First-principles data

K$_3$Ce$_3$NpS$_8$ in R$\bar{3}$m
functional: r2SCAN+rVV10
nearest-neighbour Np–S distance: 2.72 angstrom
nearest-neighbour Ce–S distance: 2.85 angstrom
nearest-neighbour K–S distance: 3.21 angstrom

CaAg2SiS4 in I222
functional: r2SCAN
remark: signs depend on the cell's orientation
d$_{14}$: 45.8 pC/N
d$_{25}$: 27.5 pC/N
d$_{36}$: 41.2 pC/N

cinnabar-type HgSe, $\mathrm{As_{Se}}$
functional: HSE06
(1+/1−) CTL above the VBM: 0.62 eV
(1+/1−) CTL below the CBM: 0.80 eV

Zr$_2$VGa$_3$ in R$\bar{3}$m
functional: PBEsol
E$_f$: -0.50 eV per atom

Tm2Te3 in Fddd
functional: r2SCAN+rVV10
n(Tm 5d) per atom summed over filled states: 1.9
n(Te 5s) per atom summed over filled states: 1.7
centre of gravity of the occupied Te 5s states with respect to the top of the valence band: -10.65 eV
n(Te 5p) per atom summed over filled states: 4.6
centre of gravity of the occupied Te 5p states with respect to the top of the valence band: -2.20 eV

ferroelectric LiTaO$_3$, under uniaxial strain of +3% in the [0001] direction
functional: optB88-vdW
calculated smallest direct gap: 3.926 eV
observed: unstrained LiTaO3 (R3c): smallest direct gap = 4.9 eV (298 K)

BiPdPtO6 in P-31c
functional: r2SCAN
V/N: 12.4 Å3/atom

CuGa$_5$Te$_8$ in C2
functional: r2SCAN+rVV10
elastic constant C$_{11}$: 74.9 GPa
elastic constant C$_{12}$: 28.4 GPa
elastic constant C$_{13}$: 10.9 GPa
elastic constant C$_{22}$: 58.5 GPa
elastic constant C$_{23}$: 28.1 GPa
elastic constant C$_{33}$: 74.9 GPa